DFT results

SnCo₂Fe₄Si in #115
functional: PET-OMat-S (machine-learned potential)
isotropic shear modulus μ (Hill approximation): 83.36 GPa
VRH Young's modulus: 218.3 GPa
single-crystal elastic constant C11: 320.5 GPa
single-crystal elastic constant C12: 74.76 GPa
single-crystal elastic constant C13: 170.4 GPa
single-crystal elastic constant C33: 248.7 GPa

Ge3Sn2S5Se5 in P3m1
functional: rVV10
isotropic shear modulus μ (Hill approximation): 16.19 GPa
VRH Young's modulus: 42.28 GPa
single-crystal elastic constant C11: 99.05 GPa
single-crystal elastic constant C12: 38.46 GPa
single-crystal elastic constant C13: 20.94 GPa
single-crystal elastic constant C33: 30.83 GPa

ZnCo₃Ca₂ in #166
functional: MACE-MPA-0 (machine-learned potential)
isotropic shear modulus μ (Hill approximation): 35.29 GPa
VRH Young's modulus: 91.92 GPa
single-crystal elastic constant C11: 140.6 GPa
single-crystal elastic constant C12: 70.79 GPa
single-crystal elastic constant C13: 40.29 GPa
single-crystal elastic constant C33: 121.6 GPa

CdHg4SeTe4 in Imm2
functional: PBEsol
isotropic shear modulus μ (Hill approximation): 14.25 GPa
VRH Young's modulus: 38.54 GPa
Poisson's ratio (Hill): 0.352
polycrystalline longitudinal sound velocity: 2.879 km s⁻¹
vt (polycrystal): 1.376 km s⁻¹
θD^el: 143.4 K